Simulation summary

F|Si2Ge4|H with 3×10¹² electrons per cm² by Quantum ESPRESSO (PBE, charged gate) => gate voltage -0.911 V, capacitance-equivalent thickness 2.03 nm